Simulation summary

Q: What does DFT (r2SCAN) give for BiNbO4 (C2/c)?
A: The Cv(50 K) is 27.0 J/(mol K), the Cv(100 K) is 57.6 J/(mol K), the Cv(200 K) is 98.4 J/(mol K), the Cv(298 K) is 118.8 J/(mol K), the Cv(600 K) is 139.8 J/(mol K) and the Cv(1000 K) is 145.8 J/(mol K).
When BiNbO4 (phase not stated) is measured, the heat capacity is 121.3 J/(mol K) (298.15 K).

Task: estimate the r2SCAN+rVV10 result for CuIn5Te8 (P-42m).
Answer: Cv(50 K) 179 J/(mol K), Cv(100 K) 280 J/(mol K), Cv(200 K) 329 J/(mol K), Cv(298 K) 340 J/(mol K), Cv(600 K) 347 J/(mol K) and Cv(1000 K) 349 J/(mol K)

Task: estimate the DFT (r2SCAN) result for hexagonal Ga2O3 (P63/mmc).
Answer: Cv(50 K) 11.0 J/(mol K), Cv(100 K) 35.5 J/(mol K), Cv(200 K) 72.5 J/(mol K), Cv(298 K) 93.0 J/(mol K), Cv(600 K) 114.5 J/(mol K) and Cv(1000 K) 121.0 J/(mol K)
As measured, Ga2O3 (β, C2/m) has a heat capacity of 22 cal/(mol K) (298 K).

Q: What does DFT (r2SCAN) give for monoclinic LuCu2O4 (C2/c)?
A: The Cv(50 K) is 18.9 J/(mol K), the Cv(100 K) is 53.9 J/(mol K), the Cv(200 K) is 106.4 J/(mol K), the Cv(298 K) is 135.1 J/(mol K), the Cv(600 K) is 162.4 J/(mol K) and the Cv(1000 K) is 170.1 J/(mol K).